[r²SCAN+rVV10] (Bi0.25Sb0.75)2S3 (Pnma), random solid solution: volume = 24.9 Å³/atom
[r²SCAN+rVV10] olivine-type Ca2GeO4 (010) with a cubic AlP (110) overlayer: work of separation = 1.71 J/m², shortest distance across = 1.81 Å, interface dipole = 2.51 eV
[r²SCAN] clinopyroxene CaGe2O6Zn (C2/c): elastic constant (C46) = 8.8 GPa
[LAK] cubic CoSe2 (Pa-3): lattice constant a = 6.263 Å [measured: a = 5.859 Å]
[BEEF-vdW] AgGeYb (P-62m): bulk modulus = 59 GPa
[HSE06+BSE] C8H6ClN (P-1): binding energy of the lowest direct exciton = 1.764 eV, energy of the lowest bright exciton = 3.639 eV, refractive index at 589 nm with excitons = 1.858
[r²SCAN] Ni9Sb2W (P4/mmm): site moments (W) = 0.14 μB
[r²SCAN] Co3W (P-6m2): states at the Fermi level = 0.93 per eV per atom
[r²SCAN+rVV10] BiBr5CuNa (C2/c): quadrupole coupling size (Bi) = 160 MHz, highest NQR line (Bi) = 26.4 MHz, field gradient Vzz (Cu) = 0.90 ×10²¹ V/m², field gradient's asymmetry (Cu) = 0.10, quadrupole coupling size (Cu) = 4.80 MHz, highest NQR line (Cu) = 2.40 MHz
[PBEsol] As4Nb7 (C2/m): superconducting temperature at other mu star (0.10) = 3.9 K, superconducting temperature at other mu star (0.16) = 1.6 K
[PBEsol+DMFT at 600 K with no U on the anions and a fixed double counting] Ca2La4N6Ni3 (Immm), double counting: fixed, bands: pbesol, kelvin: 600: magnetic ions' share of the states at the poorer edge of the gap by DMFT, taken as 0 if there is no gap or a wide band sets it = 0.00 %
[PET-OMAD-S (machine-learned potential)] Nb4Ru (R-3m): shear modulus (Hill average) = 65.35 GPa, Young's modulus (Hill average) = 175.6 GPa, elastic constant C11 = 267.4 GPa, elastic constant C12 = 143.9 GPa, elastic constant C13 = 151.6 GPa, elastic constant C33 = 258.7 GPa
[r²SCAN] Na4O9Si3Sr (R32): electron density of states mass = 0.47 m_e, effective density of conduction states at 300 K = 8.1e+18 per cm³, distance to the next conduction band = 2.96 eV, hole mass = 11 m_e, hole density of states mass = 15 m_e, effective density of valence states at 300 K = 1.4e+21 per cm³
[r²SCAN+rVV10 with HSE06 band edges] I2K2ORb2 (I4/mmm), F substitutional on O (FO), Δμ at the growth limit of lowest defect ΔHf (remark: further charges may be stable): formation energy with Fermi level in mid gap = -0.38 eV
[HSE06] amorphous Al0.25Hf0.125O0.625, Ti substitutional on Hf (TiHf), mean across sites (remark: this method missed its lab check; a learned potential made the glass; only 1 of 6 sites gave a value): vertical level above valence band (charge +1 to 0) = 2.46 eV, vertical level below conduction band (charge +1 to 0) = 3.28 eV
[r²SCAN+rVV10] Y8PdGe3Te4 (R-3m): quadrupole coupling size (Ge) = 7.49 MHz, highest NQR line (Ge) = 1.15 MHz
[r²SCAN] I2Mn (P-3m1): cohesive energy = 2.74 eV per atom [measured: cohesive energy = 2.64 eV per atom (heats of formation)]
[r²SCAN+U] CuF9K3Ni2 (C2/m): electrons per atom (filled shells, K 3p) = 6.0, band centre from the valence band top (filled shells, K 3p) = -11.13 eV, electrons per atom (filled shells, Cu 3d) = 9.1, band centre from the valence band top (filled shells, Cu 3d) = -3.38 eV, electrons per atom (filled shells, Ni 3d) = 8.1, band centre from the valence band top (filled shells, Ni 3d) = -2.21 eV
[r²SCAN] Bi2IO4Y (P4/mmm): electron density of states mass = 0.26 m_e, effective density of conduction states at 300 K = 3.2e+18 per cm³, distance to the next conduction band = 1.71 eV, hole mass = 0.76 m_e, hole density of states mass = 3.3 m_e, effective density of valence states at 300 K = 1.5e+20 per cm³
[r²SCAN] Au (R-3m): resistivity times mean free path along worst axis = 8.58 ×10⁻¹⁶ Ω m²
[r²SCAN] Cu2LaNi (R3m): reflectance (450 nm) = 53 %, reflectance (550 nm) = 57 %, reflectance (633 nm) = 59 %, reflectance (650 nm) = 60 %
[r²SCAN] B2In2O7Yb (C2): nearest neighbours (B–O) = 1.37 Å, nearest neighbours (In–O) = 1.99 Å, nearest neighbours (Yb–O) = 2.33 Å
[r²SCAN+rVV10] cubic ScN (100) with a cubic Ir (111) overlayer (remark: this method failed a lab check: work of separation): work of separation = 2.24 J/m²
[r²SCAN] amorphous In0.71Ga0.29O1.5 (remark: a learned potential made the glass): static dielectric constant = 14.0